According to DFT-r2SCAN, the (10-11) surface of Hf5N4 in R-3m (8.2 Å thick) has a workfunction of 3.91 eV.
At the r2SCAN+U level, Ba4Mn3ScO12 in R-3m shows an electronic DOS at the Fermi energy of 0.45 per eV per atom.